crystal; space group; functional; vib. entropy (50 K) [J/(mol K)]; vib. entropy (100 K) [J/(mol K)]; vib. entropy (200 K) [J/(mol K)]; vib. entropy (298 K) [J/(mol K)]; vib. entropy (600 K) [J/(mol K)]; vib. entropy (1000 K) [J/(mol K)]
monoclinic Ba₂YAg₅S₆; C2/m; r²SCAN; 98; 234; 430; 560; 797; 974
monoclinic Sr₂TiO(PO₄)₂; Cc; r²SCAN; 18; 66; 168; 253; 447; 612
K2PdH4; I4/mmm; r²SCAN; 24.5; 61.6; 114.8; 152.6; 237.3; 312.9
monoclinic Ca₂YSbO₆; Pc; r²SCAN; 12; 48; 129; 200; 352; 474
monoclinic PrCuS₂; P2₁/c; r²SCAN; 15.6; 46.8; 98.8; 134.8; 202.0; 252.4
triclinic ZnV₂O₆; P-1; r²SCAN; 8.1; 36.9; 105.3; 163.8; 293.4; 401.4
BaRh2Ge4S6; Pbca; r²SCAN; 29; 105; 256; 367; 581; 744
rhombohedral Li₄Y₃BiSe₈; R-3m; r²SCAN; 70; 221; 451; 602; 874; 1077
trigonal Nd₂O₂S; P-3m1; r²SCAN; 9.0; 34.0; 85.5; 125.5; 206.0; 268.0
rhombohedral RbYO₂; R-3m; r²SCAN; 9.6; 32.0; 74.0; 106.4; 171.2; 220.8
tetragonal PbS₂; I4/mcm; r²SCAN; 25.2; 55.2; 96.6; 123.6; 174.0; 211.8
Pb2Hg4O(NO3)6; Fd-3m; r²SCAN; 170; 381; 663; 859; 1271; 1624
rhombohedral AgZnF₆; R-3; r²SCAN; 16.8; 59.2; 142.4; 206.4; 334.4; 433.6
orthorhombic RbBa₂BiO₅; Immm; r²SCAN; 36.9; 99.9; 202.5; 277.2; 423.0; 534.6
rosiaite-type PbSb₂O₆; -; r²SCAN; 23.4; 61.2; 132.3; 192.6; 326.7; 435.6
BaCoP2O7; P-1; r²SCAN+U; 19; 60; 141; 207; 355; 484
rhombohedral Cr₂(PO₄)₃; R-3c; r²SCAN+U; 24; 71; 180; 280; 510; 709
ScMnSi; P-62m; r²SCAN; 3.3; 18.0; 51.6; 77.1; 126.6; 164.1
Ag2MnGeS4; I-4; r²SCAN; 52.8; 115.2; 214.4; 284.0; 416.8; 517.6
hexagonal InTa₇O₁₉; P-6c2; r²SCAN; 46; 148; 364; 548; 945; 1269
cubic Li₃Bi; -; r²SCAN; 18.0; 44.0; 89.6; 123.6; 189.2; 239.2
orthorhombic BaCuO₂; Cmcm; r²SCAN; 10.0; 32.8; 75.2; 107.2; 171.6; 221.2
orthorhombic Pd₉Si₂; Pnma; r²SCAN; 43; 136; 285; 385; 570; 708
cubic Cs₂NpBr₆; Fm-3m; r²SCAN+rVV10; 123.3; 242.1; 385.2; 472.5; 627.3; 741.6